Simulation summary

| Formula | Symmetry | Theory | Result |
|---|---|---|---|
| rock-salt AlAs | Fm-3m | r2SCAN | volume of the unit cell 145.5 Å³; number of atoms in the cell 8 |
| MgZn2O3 | P3m1 | PET-MAD-S 1.6 (machine-learned potential) | volume of the unit cell 141.7 Å³; number of atoms in the cell 12; volume per atom 11.81 Å³ |